Simulation summary

DFT (r2SCAN) run on Rb2NaGdF6 [Fm-3m] finished: m_e* (DOS) = 33 m_0, effective density of states in the conduction band at 300 K = 4.8e+21 cm⁻³, separation between the lowest conduction band and the next one of the same spin = 0.15 eV, energy separation to the opposite-spin conduction band minimum = 0.21 eV, hole effective mass = 25 m_0, valence-band density-of-states effective mass = 22 m_0